First-principles data

CrPt2Cu in P4/mmm
functional: r²SCAN
remark: metallic, and in good metals electrons carry most of the heat
bulk/shear modulus ratio: 2.29
longitudinal sound velocity: 4.67 km s⁻¹
shear wave velocity: 2.45 km s⁻¹
average elastic wave velocity vm: 2.75 km s⁻¹
Debye temperature (ΘD): 339 K
minimum lattice thermal conductivity κ_min: 0.92 W/(m K)

Zr2SeS3 in C2/m, #12
functional: r2SCAN+rVV10
bulk/shear modulus ratio: 1.89
longitudinal sound velocity: 3.78 km s⁻¹
shear wave velocity: 2.10 km s⁻¹
average elastic wave velocity vm: 2.34 km s⁻¹
Debye temperature (ΘD): 241 K
minimum lattice thermal conductivity κ_min: 0.53 W/(m K)

calcite (CaCO3)
functional: r²SCAN
bulk/shear modulus ratio: 2.47
longitudinal sound velocity: 6.87 km s⁻¹
shear wave velocity: 3.52 km s⁻¹
average elastic wave velocity vm: 3.95 km s⁻¹
Debye temperature (ΘD): 510 K
minimum lattice thermal conductivity κ_min: 1.5 W/(m K)
observed: longitudinal speed of sound = 6.64 km/s (calcite, isotropic average), transverse speed of sound = 3390 m/s (calcite, isotropic average, natural mineral), Debye temperature = 494.8 K (calcite, single crystal, 298 K, from elastic constants, Hill average from single-crystal elastic constants, ultrasonic pulse)

SrLa2SnN4 in Cmcm, #63
functional: r²SCAN
bulk/shear modulus ratio: 2.37
longitudinal sound velocity: 5.08 km s⁻¹
shear wave velocity: 2.64 km s⁻¹
average elastic wave velocity vm: 2.96 km s⁻¹
Debye temperature (ΘD): 334 K
minimum lattice thermal conductivity κ_min: 0.83 W/(m K)

Y2CoNiAl4 in Amm2, #38
functional: r²SCAN
remark: metallic, and in good metals electrons carry most of the heat
bulk/shear modulus ratio: 1.69
longitudinal sound velocity: 6.05 km s⁻¹
shear wave velocity: 3.48 km s⁻¹
average elastic wave velocity vm: 3.86 km s⁻¹
Debye temperature (ΘD): 441 K
minimum lattice thermal conductivity κ_min: 1.1 W/(m K)

Sr3Zn2Ga2 in C2/m, #12
functional: r²SCAN
remark: metallic, and in good metals electrons carry most of the heat
bulk/shear modulus ratio: 1.70
longitudinal sound velocity: 3.67 km s⁻¹
shear wave velocity: 2.11 km s⁻¹
average elastic wave velocity vm: 2.34 km s⁻¹
Debye temperature (ΘD): 227 K
minimum lattice thermal conductivity κ_min: 0.47 W/(m K)

Ba5In6 in P-6m2, #187
functional: r²SCAN
remark: metallic, and in good metals electrons carry most of the heat
bulk/shear modulus ratio: 1.93
longitudinal sound velocity: 2.85 km s⁻¹
shear wave velocity: 1.58 km s⁻¹
average elastic wave velocity vm: 1.76 km s⁻¹
Debye temperature (ΘD): 157 K
minimum lattice thermal conductivity κ_min: 0.30 W/(m K)

SrPtCuGa5 in Imm2
functional: r²SCAN
remark: metallic, and in good metals electrons carry most of the heat
bulk/shear modulus ratio: 1.96
longitudinal sound velocity: 4.14 km s⁻¹
shear wave velocity: 2.28 km s⁻¹
average elastic wave velocity vm: 2.54 km s⁻¹
Debye temperature (ΘD): 287 K
minimum lattice thermal conductivity κ_min: 0.70 W/(m K)

CdZn4S5 in P3m1, #156
functional: r²SCAN
bulk/shear modulus ratio: 2.47
longitudinal sound velocity: 5.12 km s⁻¹
shear wave velocity: 2.62 km s⁻¹
average elastic wave velocity vm: 2.94 km s⁻¹
Debye temperature (ΘD): 319 K
minimum lattice thermal conductivity κ_min: 0.77 W/(m K)

Ru3Rh5 in Pmm2, #25
functional: r²SCAN
remark: metallic, and in good metals electrons carry most of the heat
bulk/shear modulus ratio: 2.27
longitudinal sound velocity: 6.21 km s⁻¹
shear wave velocity: 3.27 km s⁻¹
average elastic wave velocity vm: 3.66 km s⁻¹
Debye temperature (ΘD): 456 K
minimum lattice thermal conductivity κ_min: 1.2 W/(m K)

Nb2PtCu in P4/mmm, #123
functional: r²SCAN
remark: metallic, and in good metals electrons carry most of the heat
bulk/shear modulus ratio: 2.77
longitudinal sound velocity: 5.10 km s⁻¹
shear wave velocity: 2.52 km s⁻¹
average elastic wave velocity vm: 2.82 km s⁻¹
Debye temperature (ΘD): 337 K
minimum lattice thermal conductivity κ_min: 0.90 W/(m K)

NbMnCoPt in Pmmm, #47
functional: r²SCAN
remark: metallic, and in good metals electrons carry most of the heat
bulk/shear modulus ratio: 2.03
longitudinal sound velocity: 5.15 km s⁻¹
shear wave velocity: 2.81 km s⁻¹
average elastic wave velocity vm: 3.13 km s⁻¹
Debye temperature (ΘD): 387 K
minimum lattice thermal conductivity κ_min: 1.0 W/(m K)

VCo6Ga5 in Cmmm
functional: r²SCAN
remark: metallic, and in good metals electrons carry most of the heat
bulk/shear modulus ratio: 1.99
longitudinal sound velocity: 5.89 km s⁻¹
shear wave velocity: 3.23 km s⁻¹
average elastic wave velocity vm: 3.60 km s⁻¹
Debye temperature (ΘD): 472 K
minimum lattice thermal conductivity κ_min: 1.3 W/(m K)

filled skutterudite Co4GaSb12
functional: r²SCAN
remark: metallic, and in good metals electrons carry most of the heat
bulk/shear modulus ratio: 1.60
longitudinal sound velocity: 4.64 km s⁻¹
shear wave velocity: 2.71 km s⁻¹
average elastic wave velocity vm: 3.01 km s⁻¹
Debye temperature (ΘD): 319 K
minimum lattice thermal conductivity κ_min: 0.71 W/(m K)

C17H18O3 in P-1, #2
functional: r2SCAN+rVV10
bulk/shear modulus ratio: 2.42
longitudinal sound velocity: 3.96 km s⁻¹
shear wave velocity: 2.04 km s⁻¹
average elastic wave velocity vm: 2.29 km s⁻¹
Debye temperature (ΘD): 332 K
minimum lattice thermal conductivity κ_min: 1.1 W/(m K)

La3Ni2Sn3 in Cmcm, #63
functional: r²SCAN
remark: metallic, and in good metals electrons carry most of the heat
bulk/shear modulus ratio: 2.10
longitudinal sound velocity: 3.94 km s⁻¹
shear wave velocity: 2.13 km s⁻¹
average elastic wave velocity vm: 2.38 km s⁻¹
Debye temperature (ΘD): 241 K
minimum lattice thermal conductivity κ_min: 0.53 W/(m K)

Zr5Mn in Cmmm, #65
functional: r²SCAN
remark: metallic, and in good metals electrons carry most of the heat
bulk/shear modulus ratio: 2.28
longitudinal sound velocity: 5.00 km s⁻¹
shear wave velocity: 2.63 km s⁻¹
average elastic wave velocity vm: 2.94 km s⁻¹
Debye temperature (ΘD): 317 K
minimum lattice thermal conductivity κ_min: 0.75 W/(m K)

Yb2IrIn8 in P4/mmm
functional: r²SCAN
remark: metallic, and in good metals electrons carry most of the heat
bulk/shear modulus ratio: 1.76
longitudinal sound velocity: 3.49 km s⁻¹
shear wave velocity: 1.99 km s⁻¹
average elastic wave velocity vm: 2.21 km s⁻¹
Debye temperature (ΘD): 230 K
minimum lattice thermal conductivity κ_min: 0.51 W/(m K)

GaRuO4 in P2_1/c, #14
functional: r²SCAN
bulk/shear modulus ratio: 2.30
longitudinal sound velocity: 7.52 km s⁻¹
shear wave velocity: 3.94 km s⁻¹
average elastic wave velocity vm: 4.41 km s⁻¹
Debye temperature (ΘD): 603 K
minimum lattice thermal conductivity κ_min: 1.8 W/(m K)

Zr8NbBi2 in C2/m, #12
functional: r²SCAN
remark: metallic, and in good metals electrons carry most of the heat
bulk/shear modulus ratio: 4.18
longitudinal sound velocity: 3.99 km s⁻¹
shear wave velocity: 1.70 km s⁻¹
average elastic wave velocity vm: 1.92 km s⁻¹
Debye temperature (ΘD): 201 K
minimum lattice thermal conductivity κ_min: 0.51 W/(m K)

BaCrF7 in P2_1/c, #14
functional: r2SCAN+U
bulk/shear modulus ratio: 2.59
longitudinal sound velocity: 3.56 km s⁻¹
shear wave velocity: 1.80 km s⁻¹
average elastic wave velocity vm: 2.01 km s⁻¹
Debye temperature (ΘD): 248 K
minimum lattice thermal conductivity κ_min: 0.68 W/(m K)

La2In3Al in Fmmm, #69
functional: r²SCAN
remark: metallic, and in good metals electrons carry most of the heat
bulk/shear modulus ratio: 1.65
longitudinal sound velocity: 3.91 km s⁻¹
shear wave velocity: 2.26 km s⁻¹
average elastic wave velocity vm: 2.51 km s⁻¹
Debye temperature (ΘD): 248 K
minimum lattice thermal conductivity κ_min: 0.52 W/(m K)

FrCl in Pm-3m, #221
functional: r2SCAN+rVV10
bulk/shear modulus ratio: 1.67
longitudinal sound velocity: 2.52 km s⁻¹
shear wave velocity: 1.45 km s⁻¹
average elastic wave velocity vm: 1.61 km s⁻¹
Debye temperature (ΘD): 145 K
minimum lattice thermal conductivity κ_min: 0.28 W/(m K)

Y2ZrPd9 in P4/mmm
functional: r²SCAN
remark: metallic, and in good metals electrons carry most of the heat
bulk/shear modulus ratio: 2.17
longitudinal sound velocity: 4.91 km s⁻¹
shear wave velocity: 2.62 km s⁻¹
average elastic wave velocity vm: 2.93 km s⁻¹
Debye temperature (ΘD): 340 K
minimum lattice thermal conductivity κ_min: 0.86 W/(m K)

Ag2In2SeS3 in C2, #5
functional: r2SCAN+rVV10
bulk/shear modulus ratio: 4.47
longitudinal sound velocity: 3.83 km s⁻¹
shear wave velocity: 1.59 km s⁻¹
average elastic wave velocity vm: 1.80 km s⁻¹
Debye temperature (ΘD): 183 K
minimum lattice thermal conductivity κ_min: 0.46 W/(m K)

BaSrZnS3 in Pnma, #62
functional: r2SCAN+rVV10
bulk/shear modulus ratio: 1.73
longitudinal sound velocity: 4.67 km s⁻¹
shear wave velocity: 2.67 km s⁻¹
average elastic wave velocity vm: 2.96 km s⁻¹
Debye temperature (ΘD): 302 K
minimum lattice thermal conductivity κ_min: 0.65 W/(m K)

Pd(NO3)2 in P2_1/c, #14
functional: r2SCAN+rVV10
bulk/shear modulus ratio: 2.24
longitudinal sound velocity: 3.82 km s⁻¹
shear wave velocity: 2.02 km s⁻¹
average elastic wave velocity vm: 2.26 km s⁻¹
Debye temperature (ΘD): 296 K
minimum lattice thermal conductivity κ_min: 0.85 W/(m K)

ZrNb5C4 in C2/m, #12
functional: r²SCAN
remark: metallic, and in good metals electrons carry most of the heat
bulk/shear modulus ratio: 2.12
longitudinal sound velocity: 7.10 km s⁻¹
shear wave velocity: 3.82 km s⁻¹
average elastic wave velocity vm: 4.27 km s⁻¹
Debye temperature (ΘD): 533 K
minimum lattice thermal conductivity κ_min: 1.4 W/(m K)

LaNi2Cu3 in P6/mmm, #191
functional: r²SCAN
remark: metallic, and in good metals electrons carry most of the heat
bulk/shear modulus ratio: 2.36
longitudinal sound velocity: 4.84 km s⁻¹
shear wave velocity: 2.52 km s⁻¹
average elastic wave velocity vm: 2.82 km s⁻¹
Debye temperature (ΘD): 343 K
minimum lattice thermal conductivity κ_min: 0.92 W/(m K)
observed: Debye temperature = 322.9 K (Haucke compound, polycrystal, calorimetric, low-temperature calorimetry)

BaNi4As2 in R-3m, #166
functional: r²SCAN
remark: metallic, and in good metals electrons carry most of the heat
bulk/shear modulus ratio: 3.89
longitudinal sound velocity: 4.39 km s⁻¹
shear wave velocity: 1.92 km s⁻¹
average elastic wave velocity vm: 2.17 km s⁻¹
Debye temperature (ΘD): 254 K
minimum lattice thermal conductivity κ_min: 0.71 W/(m K)

Sr2RhTaO6 in Fm-3m, #225
functional: r²SCAN
bulk/shear modulus ratio: 1.93
longitudinal sound velocity: 6.60 km s⁻¹
shear wave velocity: 3.65 km s⁻¹
average elastic wave velocity vm: 4.07 km s⁻¹
Debye temperature (ΘD): 521 K
minimum lattice thermal conductivity κ_min: 1.4 W/(m K)

HgGa2Se3S in P1, #1
functional: r2SCAN+rVV10
bulk/shear modulus ratio: 1.93
longitudinal sound velocity: 3.50 km s⁻¹
shear wave velocity: 1.94 km s⁻¹
average elastic wave velocity vm: 2.16 km s⁻¹
Debye temperature (ΘD): 221 K
minimum lattice thermal conductivity κ_min: 0.48 W/(m K)